Task: estimate the optB88-vdW result for a Hf dopant on a Nb site in NbKO3 (Fd-3m, No. 227) (1 in 8) (remark: doubtful: it includes the strain energy of another functional's geometry).
Answer: substitution energy 0.15 eV

Q: What does LDA give for Zn substituting for Ni in MnNi2Al4 (R-3m) (1 in 8) (remark: doubtful: it includes the strain energy of another functional's geometry)?
A: The substitution energy is 1.08 eV.

Task: estimate the HSE06 result for a Si dopant on an As site in NiAs-type AlAs (1 in 36) (remark: doubtful: it includes the strain energy of another functional's geometry).
Answer: substitution energy 1.66 eV

Task: estimate the LDA result for a B dopant on a Si site (site 4 of 8) in SnGeSi4 (Pm, No. 6) (1 in 16) (remark: doubtful: it includes the strain energy of another functional's geometry).
Answer: substitution energy 0.81 eV

Task: estimate the r2SCAN result for an Al dopant on a Cd site in Zn3CdTe4 (R3m, No. 160) (1 in 4) (remark: doubtful).
Answer: substitution energy 1.17 eV

Task: estimate the PBEsol result for Cu substituting for Ni (site 2 of 2) in MgNi2SbO6 (R3) (1 in 8).
Answer: substitution energy 0.37 eV

Q: What does PBEsol give for a Si dopant on a Ga site (11-fold site) in Ga4Mg7 (P-6m2, No. 187) (1 in 12)?
A: The substitution energy is 0.16 eV.

Task: estimate the PBEsol result for a Mo dopant on a Ta site in TaBi3O7 (C2221, No. 20) (1 in 4).
Answer: substitution energy 3.71 eV

Q: What does PET-OMat-S (machine-learned potential) give for an Al dopant on a Si site in TiZnSiO5 (Cc, No. 9) (1 in 4)?
A: The substitution energy is 1.64 eV.

Task: estimate the r2SCAN result for a Re dopant on a Ta site in L12 Rh3Ta (1 in 8).
Answer: substitution energy 2.36 eV

Task: estimate the PET-OMat-S (machine-learned potential) result for Hf substituting for La (next to 4 La and 12 Pt) in La3YPt8 (Cm) (1 in 9).
Answer: substitution energy 1.41 eV

Q: What does N12 give for a Bi dopant on a Te site (next to 6 Sn) in Sn4Ge2S3Te3 (Pm, No. 6) (1 in 6) (remark: doubtful: it includes the strain energy of another functional's geometry)?
A: The substitution energy is 1.03 eV.

Q: What does HSE06 give for a Sb dopant on a Mo site in Ir3Mo (P63/mmc, No. 194) (1 in 6)?
A: The substitution energy is 1.59 eV.

Q: What does r2SCAN give for S substituting for Se (site 7 of 7) in Mg3Zn4Se7 (R3m) (1 in 21)?
A: The substitution energy is -0.44 eV.

Q: What does TM give for a Zn dopant on a Pt site in Pt2Mo5Nb (P-4m2, No. 115) (1 in 8) (remark: doubtful: it includes the strain energy of another functional's geometry)?
A: The substitution energy is 0.49 eV.

Task: estimate the r2SCAN result for Sb substituting for Ge in Sn4GeSe5 (I4) (1 in 4) (remark: doubtful).
Answer: substitution energy 0.61 eV